Calculated properties

* Ge₅AsTe₄ (I4/mmm, no. 139): r²SCAN+rVV10 imaginary part of the interband dielectric function at 3 eV 13, imaginary part of the interband dielectric function at 5 eV 2.0
* Mg₂Pd₃Sn (101̄0) surface (P3̄m1, no. 164), 15.6 Å thick film: hybrid DFT (HSE06) E_vac − EF 3.77 eV
* LaSi₂P₆ (Cmc2₁, no. 36), substitutional nitrogen impurity at the phosphorus site (N_P), under growth conditions most conducive to the defect, on the 4a site at (0, 0.16, 0.72): r²SCAN with HSE06 band edges (remark: further charges may be stable) formation energy with the Fermi level at midgap 1.90 eV
* Cs₂PaAt₆ (Fm3̄m, no. 225): r²SCAN+rVV10 cesium electric field gradient (Vzz) 0.00 ×10²¹ V/m², astatine electric field gradient (Vzz) 16.1 ×10²¹ V/m², At quadrupolar asymmetry parameter ηQ 0.00
* La₄Bi₂PTe (P2/m, no. 10): r²SCAN+rVV10 ħω_p 3.00 eV, √⟨v_F²⟩ 6.15 ×10⁵ m/s, product of electrical resistivity ρ and carrier mean free path λ 33.8 ×10⁻¹⁶ Ω m², minimum plasma frequency 2.90 eV, ħω_p (max) 3.07 eV, ρλ along the most favorable axis 32.2 ×10⁻¹⁶ Ω m²
* O3-NaScO2 (R-3m): DFT (r2SCAN) wavenumber ν̃ of the most intense IR line 304 cm⁻¹, IR intensity of the most intense mode 2441 km/mol, sum of infrared (IR) band intensities 2970 km/mol, highest polar LO phonon frequency 659 cm⁻¹
* CuC10O2N2H8S2 (P-1): r²SCAN+rVV10 shear modulus 6.3 GPa, E-modulus 16.5 GPa, Poisson's ratio (μ) 0.31, calculated density 1.99 g/cm^3, B 13.6 GPa, Ranganathan–Ostoja-Starzewski anisotropy index 4.6
* La₂Mg₃Sn₄ (Cmce, no. 64): DFT (r2SCAN) hyperbolic window width 0.00 eV, interband ε2 averaged over 800–2500 nm 30
* Zr₅MoRh₄ (P4/mmm, no. 123): DFT (r2SCAN) molybdenum electric field gradient (Vzz) 8.79 ×10²¹ V/m², Mo quadrupolar asymmetry parameter ηQ 0.00, size of the Mo NMR quadrupolar coupling CQ 4.68 MHz, position of the highest-frequency peak in the molybdenum NQR spectrum 1.40 MHz
* NaGaTeS (I212121): r²SCAN+rVV10 ΔE_hull 28 meV atom⁻¹, cohesive energy of the solid 3.33 eV/atom, calculated density 3.93 g/cm^3, formation energy per atom including spin-orbit coupling -0.885 eV/atom
* MoCrNi₁₄ (P4/mmm, no. 123): DFT (r2SCAN) ħω_p 3.15 eV, √⟨v_F²⟩ 1.85 ×10⁵ m/s, product of electrical resistivity ρ and carrier mean free path λ 11.9 ×10⁻¹⁶ Ω m², minimum plasma frequency 2.30 eV, ħω_p (max) 3.49 eV, ρλ along the most favorable axis 10.2 ×10⁻¹⁶ Ω m²
* CsCuZnSe₂ (Cmme, no. 67): evGW0@r²SCAN theoretical energy gap 3.13 eV
* garnet-type Ca₃Zn₃Te₂O₁₂, zinc-on-tellurium antisite defect (Zn_Te): hybrid DFT (HSE06) trap level Et − Ev (−1/−2) 1.89 eV, trap depth Ec − Et (−1/−2) 2.34 eV, trap level Et − Ev (−2/−3) 3.04 eV, trap depth Ec − Et (−2/−3) 1.20 eV, trap level Et − Ev (−3/−4) 3.59 eV, trap depth Ec − Et (−3/−4) 0.65 eV
* BaLa₂ZnO₅ (I4/mcm, no. 140), neutral oxygen vacancy defect (v_O), O-rich: DFT (r2SCAN) ΔEf 5.31 eV
* La₂V₃Si₄ (P2₁/c, no. 14): DFT (r2SCAN) cell volume per atom 18.4 Å^3/atom
* YWN3 (C2/c), at 300 K: DFT (r2SCAN) median phonon MFP for thermal transport 45 nm, median speed of heat-carrying phonons 2.6 km/s, median heat-carrier lifetime 15 ps
* Li₂SrPbSb₂ (P3̄m1, no. 164): hybrid DFT (HSE06) theoretical minimum direct band gap 1.20 eV, bandgap calculated with spin–orbit coupling (SOC) 0.23 eV, theoretical SOC-corrected minimum direct gap 0.34 eV
* monoclinic Ga₂O₃, vacancy–hydrogen defect pair (v_O–Hᵢ): hybrid DFT (HSE06) (remark: the atom fills the vacancy) defect magnetic moment μ in the q = +1 state 0 μ_B
* Al₂CO (Pna2₁, no. 33): DFT (r2SCAN) square root of the a-axis mean-square displacement of O at 298 K 0.069 Å, r.m.s. amplitude of vibration of oxygen parallel to the b axis at 298 K 0.064 Å, u_rms of O along c at 298 K 0.064 Å
* Ba₄InTe₅ (I4, no. 79): r²SCAN+rVV10 theoretical energy gap 0.24 eV
* monolayer PdSe2 on NbSe2: r²SCAN+rVV10 with HSE06 band edges (remark: this method failed a lab check: a barrier's change between two contacts, against spectra) Schottky barrier Φn 1.68 eV, Schottky barrier Φp 0.566 eV
* a-Si₃N₄, hydrogen interstitial defect (Hᵢ), site-averaged: hybrid DFT (HSE06) (remark: this method missed its lab check in oxides; a learned potential made the glass; only 3 of 12 sites gave a value) unrelaxed charge transition level from E_VBM, 0 → -1 in the 0 geometry 3.12 eV, Ec − E_vert(0→-1) 1.11 eV
* Sr₂Mg₆Ga₃ (P6̄2m, no. 189): DFT (r2SCAN) ħω_p 3.64 eV, √⟨v_F²⟩ 4.78 ×10⁵ m/s, product of electrical resistivity ρ and carrier mean free path λ 19.0 ×10⁻¹⁶ Ω m², minimum plasma frequency 2.69 eV, ħω_p (max) 5.01 eV, ρλ along the most favorable axis 10.4 ×10⁻¹⁶ Ω m²
* Ga2B5As2Sb5 (R3m): PET-OMat-S (machine-learned potential) enthalpy of formation 0.35 eV/atom
* LiTlPtO₄ (Imma, no. 74): DFT (r2SCAN) effective hole mass parallel to b 1.0 m₀, hole effective mass along c 1.5 m₀, hole effective mass along the a axis 4.4 m₀
* Nb2SiSe4Cl3 (R3): optB86b-vdW enthalpy of formation -1.01 eV/atom
* Ta8SeS (C2/m): DFT (r2SCAN) B0 138 GPa
* Sc₂GeO₅ (C2/c, no. 15), at 600 kelvin: DFT (r2SCAN) cubic anharmonic force as a percentage of the harmonic force at classical thermal displacements 21, percent 4-phonon contribution to τ⁻¹ of heat-carrying phonons 6, coherence contribution to lattice thermal conductivity in percent 22
* monoclinic Li₂SnO₃: DFT (r2SCAN) ΔE_hull 0.0 meV atom⁻¹, cohesive energy of the solid 4.55 eV/atom, calculated density 5.03 g/cm^3, formation energy per atom including spin-orbit coupling -2.053 eV/atom; vs measured: density = 4.98 g/cm³ (β, single crystal, X-ray density, X-ray diffraction)
* vertical HfSeS/Mo₀.₂₅W₀.₇₅Te₂ heterostructure of monolayers: r²SCAN+rVV10 with HSE06 band edges (remark: unreliable, as it has next to no gap; this method failed a lab check: barrier for holes) valence band discontinuity ΔEv (positive if higher in Mo₀.₂₅W₀.₇₅Te₂) 1.229 eV
* Ca6As2PI3 (C2/m): r²SCAN+rVV10 electron effective mass along the a axis 0.44 m₀, electron mass parallel to the b-axis 0.44 m₀, conduction-band effective mass normal to the (001) plane 0.49 m₀
* In8As7P (F-43m), at 300 K: r²SCAN+rVV10 median phonon MFP for thermal transport 560 nm, median speed of heat-carrying phonons 2.3 km/s, median heat-carrier lifetime 290 ps